Simulation summary

Compound & Symmetry & Functional & Result \\
\hline
NiCu2 & Fm-3m & EAM (force field) & volume of the conventional unit cell (Z = 4) 168.6 Å³ \\
orthorhombic La$_3$BiAs$_2$ & Immm & GGA-PBEsol & volume of the conventional unit cell (12 atoms) 368.1 Å³ \\
rhombohedral Ba$_2$RhNi$_2$ & R$\bar{3}$m & r²SCAN & volume of the conventional unit cell (hexagonal axes) 440.9 Å³; number of atoms in the cell 15 \\
monoclinic MnFeP$_2$ & Cc & GGA-PBEsol & volume of the conventional unit cell 357.7 Å³; number of formula units Z 8 \\